Calculated properties

KBiHgSe3 (space group P21/m); r2SCAN+rVV10; magnitude of CQ(Bi): 173 MHz; frequency of the uppermost Bi NQR line: 28.8 MHz
C10H8CoN6O4S2 (space group P-1); r2SCAN+rVV10; magnitude of CQ(S): 34.0 MHz; frequency of the uppermost S NQR line: 17.0 MHz
Sc2IrGa2 (space group P4/mbm); r2SCAN meta-GGA; magnitude of CQ(Ga): 12.0 MHz; frequency of the uppermost Ga NQR line: 6.48 MHz
MgMnCu4Al2 (space group I41/amd); r2SCAN meta-GGA; magnitude of CQ(Mn): 3.40 MHz; frequency of the uppermost Mn NQR line: 0.927 MHz; Vzz(Cu): -1.49 ×10²¹ V/m²; quadrupole asymmetry parameter for copper: 0.59; magnitude of CQ(Cu): 7.94 MHz; frequency of the uppermost Cu NQR line: 4.19 MHz
ScAl2Ge (space group P4/mmm); r2SCAN meta-GGA; magnitude of CQ(Al): 5.92 MHz; frequency of the uppermost Al NQR line: 1.68 MHz; Vzz(Ge): 12.9 ×10²¹ V/m²; quadrupole asymmetry parameter for germanium: 0.00; magnitude of CQ(Ge): 60.9 MHz; frequency of the uppermost Ge NQR line: 10.1 MHz
Sc4Ru2CuSn (space group R-3m); r2SCAN meta-GGA; magnitude of CQ(Cu): 3.68 MHz; frequency of the uppermost Cu NQR line: 1.84 MHz; Vzz(Sn): 0.01 ×10²¹ V/m²
HfCuGa (space group P63mc); r2SCAN meta-GGA; magnitude of CQ(Cu): 2.75 MHz; frequency of the uppermost Cu NQR line: 1.37 MHz; Vzz(Ga): 5.60 ×10²¹ V/m²; quadrupole asymmetry parameter for gallium: 0.00; magnitude of CQ(Ga): 23.2 MHz; frequency of the uppermost Ga NQR line: 11.6 MHz
SrTaO3 (space group Imma); r2SCAN meta-GGA; magnitude of CQ(Ta): 30.8 MHz; frequency of the uppermost Ta NQR line: 6.34 MHz
Zr2Ir2Ga (space group Immm); r2SCAN meta-GGA; magnitude of CQ(Ga): 56.7 MHz; frequency of the uppermost Ga NQR line: 30.5 MHz
C24H22Cu2I2N4 (space group P-1); r2SCAN+rVV10; magnitude of CQ(I): 591 MHz; frequency of the uppermost I NQR line: 177 MHz
BaMg2ZnGe (space group I4mm); r2SCAN meta-GGA; magnitude of CQ(Mg): 4.34 MHz; frequency of the uppermost Mg NQR line: 1.28 MHz; Vzz(Zn): -3.36 ×10²¹ V/m²; quadrupole asymmetry parameter for zinc: 0.00; magnitude of CQ(Zn): 9.92 MHz; frequency of the uppermost Zn NQR line: 2.98 MHz
Ba2Ag4Ga3Al (space group P-4m2); r2SCAN meta-GGA; magnitude of CQ(Al): 5.34 MHz; frequency of the uppermost Al NQR line: 1.60 MHz
BaPd2Cu3 (space group P6/mmm); r2SCAN meta-GGA; magnitude of CQ(Pd): 135 MHz; frequency of the uppermost Pd NQR line: 40.5 MHz; Vzz(Cu): 6.10 ×10²¹ V/m²; quadrupole asymmetry parameter for copper: 0.42; magnitude of CQ(Cu): 32.5 MHz; frequency of the uppermost Cu NQR line: 16.7 MHz
Sc2MgCoC (space group P4/mmm); r2SCAN meta-GGA; magnitude of CQ(Mg): 5.70 MHz; frequency of the uppermost Mg NQR line: 1.71 MHz; Vzz(Co): -4.26 ×10²¹ V/m²; quadrupole asymmetry parameter for cobalt: 0.00; magnitude of CQ(Co): 43.3 MHz; frequency of the uppermost Co NQR line: 9.28 MHz
Mo4Cr (space group I4/m); r2SCAN meta-GGA; magnitude of CQ(Cr): 5.56 MHz; frequency of the uppermost Cr NQR line: 2.78 MHz
SrMg2ZnIn (space group I4mm); r2SCAN meta-GGA; magnitude of CQ(Mg): 1.84 MHz; frequency of the uppermost Mg NQR line: 0.552 MHz; Vzz(Zn): -1.80 ×10²¹ V/m²; quadrupole asymmetry parameter for zinc: 0.00; magnitude of CQ(Zn): 5.32 MHz; frequency of the uppermost Zn NQR line: 1.60 MHz